Simulation summary

* cubic Zr2CuZn (Fm-3m): DFT-PBEsol total spin moment 0.00 μB per formula unit
* orthorhombic TmCuGa (Pnma): DFT (r2SCAN) (remark: 4f moments left out) total spin moment 0.00 μB per formula unit
* rhombohedral Y2AgC (R-3m): DFT (r2SCAN) total spin moment 0.74 μB per formula unit
* tetragonal TiFeGa (I4mm): DFT-PBEsol (remark: another spin order may be lower) total spin moment 0.93 μB per formula unit
* trigonal PbCu2TiS4 (P3121): hybrid DFT (HSE06) total spin moment 0.00 μB per formula unit
* hexagonal Fe2Ge (P-62m): DFT (r2SCAN) total spin moment 4.45 μB per formula unit
* tetragonal LiMn2RhN (P4/mmm): DFT (r2SCAN) total spin moment 0.00 μB per formula unit
* monoclinic Cu2HgGeSeS3 (Cm): r2SCANh total spin moment 0.00 μB per formula unit
* Ac3Pd2As2 (R-3m): DFT (r2SCAN) total spin moment 0.00 μB per formula unit
* rhombohedral Sr3Ni4 (R-3m): r2SCAN+rVV10 total spin moment 0.00 μB per formula unit
* hexagonal ScNbN2 (P63/mmc): DFT (r2SCAN) total spin moment 0.00 μB per formula unit
* rhombohedral La2Y2O5 (R-3m): DFT (r2SCAN) total spin moment 0.00 μB per formula unit
* hexagonal ScMn6Si6 (P6/mmm): DFT (r2SCAN) total spin moment 0.00 μB per formula unit
* monoclinic SrPb2WO6 (P21/c): DFT-PBE total spin moment 0.00 μB per formula unit
* high-pressure orthorhombic iron tetraphosphide: DFT (r2SCAN) total spin moment 0.00 μB per formula unit
* orthorhombic TlAuS (Pmma): r2SCAN+rVV10 total spin moment 0.00 μB per formula unit
* hexagonal Ba2BiAlO6 (P63mc): DFT (r2SCAN) total spin moment 0.00 μB per formula unit
* cubic La3Sn (Pm-3m): r2SCAN+rVV10 (remark: the magnetic order is undecided) total spin moment 0.61 μB per formula unit
* monoclinic Cs2MgCrCl6 (C2/m): r2SCAN+U+rVV10 total spin moment 0.00 μB per formula unit
* trigonal Mg3IrPt2Bi3 (P3m1): r2SCAN+rVV10 total spin moment 0.00 μB per formula unit
* tetragonal Rh4Pd4Zn6Te (P4mm): DFT (r2SCAN) total spin moment 0.00 μB per formula unit
* rhombohedral NiMnO2 (R-3m): DFT-PBE total spin moment 0.00 μB per formula unit
* monoclinic Ni4P11 (Cm): DFT (r2SCAN) total spin moment 0.00 μB per formula unit
* monoclinic InNpBr4 (C2/c): r2SCAN+U total spin moment 0.00 μB per formula unit